Simulation summary

## hexagonal AlN(10-10)/2H delafossite AgAlO2(11-20)
r2SCAN+rVV10 results
work per unit area to separate the interface into two free surfaces: 2.55 J m-2
shortest film–substrate distance: 1.83 angstrom
dipole potential step across the interface: 0.723 eV